Simulation summary

RbAu (rubidium auride) (Cmcm)
functional: r²SCAN+rVV10, averaged at 300 K
avg. m_h*: 0.30 mₑ